Calculated properties

Ag₃VCl₂F₆ [C2/m, monoclinic] by DFT-r2SCAN → unsigned quadrupole coupling constant (QCC) of Cl 17.1 MHz, highest Cl NQR frequency 9.33 MHz
PNO [Cc, monoclinic] by HSE06+BSE → electron–hole binding energy of the lowest direct excitonic state 1.528 eV, E_opt (first bright exciton) 5.955 eV, index of refraction n at a wavelength of 589 nm accounting for electron-hole attraction 1.872